| Crystal | Space group | Functional | Result |
|---|---|---|---|
| CaAuAs | P-6m2 | DFT-r2SCAN | volume of the unit cell 68.23 Å³; number of formula units Z 1 |
| K2MoOCl5 | I4mm | DFT-PBEsol | volume of the unit cell 451.0 Å³; number of atoms in the cell 18 |
| bismuth oxytelluride (Bi2O2Te) | I4/mmm | r2SCAN-L | volume of the unit cell 204.7 Å³; number of atoms in the cell 10; volume per atom 20.47 Å³ |
| Rh2CuNi3 | Cmmm | PET-OMat-S (machine-learned potential) | volume of the unit cell 145.9 Å³; number of formula units Z 2 |
| B1 sodium iodide | - | PBE+D3(BJ) | volume of the unit cell 261.8 Å³; number of formula units Z 4 |
| NpSbO6 | R-3 | DFT-PBEsol | volume of the unit cell (hexagonal axes, Z = 3) 344.9 Å³ |
| Mg2SO | P4/mmm | DFT-PBEsol | volume of the unit cell 55.03 Å³; number of atoms in the cell 4 |
| ScCuMn2S4 | P4/mmm | DFT-PBE | volume of the unit cell (Z = 1) 129.4 Å³ |
| Au3BS3 | P-3m1 | r2SCAN+rVV10 | volume of the unit cell (14 atoms) 361.9 Å³ |
| InAlSnO4 | Pnma | r2SCAN+rVV10 | volume of the unit cell (Z = 4) 388.1 Å³; volume per atom 13.86 Å³ |
| LaAuGa2 | Cmcm | PET-OMat-S (machine-learned potential) | volume of the unit cell 342.6 Å³; number of formula units Z 4; volume per atom 21.41 Å³ |
| LiCr3Al8O17 | Cm | PBE+U | volume of the unit cell 658.9 Å³; number of atoms in the cell 58 |
| SiSeS | Ima2 | r2SCAN+rVV10 | volume of the unit cell (12 atoms) 317.3 Å³ |
| CaMn3Al9 | C2/m | DFT-r2SCAN | volume of the unit cell (26 atoms) 416.8 Å³; volume per atom 16.03 Å³ |
| MoSBr | F-43m | DFT-r2SCAN | volume of the unit cell (Z = 16) 1008 Å³ |
| In5Sb2As3 | C2 | DFT-PBEsol | volume of the unit cell (20 atoms) 612.1 Å³ |
| Zr8Cr | I4/mmm | DFT-HSE06 | volume of the unit cell 395.4 Å³; number of formula units Z 2; volume per atom 21.97 Å³ |
| YFeCuNi3 | P-6m2 | DFT-PBEsol | volume of the unit cell 80.78 Å³; number of atoms in the cell 6 |
| Ba2PdHg | Fm-3m | DFT-r2SCAN | volume of the unit cell 518.4 Å³; number of atoms in the cell 16 |
| cadmium selenide (CdSe) | P42/mnm | DFT-r2SCAN | volume of the unit cell 242.6 Å³; number of formula units Z 4 |
| pyrite-type MgSe2 | - | DFT-PBEsol | volume of the unit cell (12 atoms) 265.0 Å³ |
| Nb3TaO8 | C222 | WC | volume of the unit cell 281.8 Å³; number of formula units Z 2 |
| Cu2ZrTe3 | C2/m | DFT-PBEsol | volume of the unit cell 577.0 Å³; number of atoms in the cell 24 |
| NaAlS2 | R-3m | mBEEF | volume of the unit cell (hexagonal axes, Z = 3) 212.2 Å³ |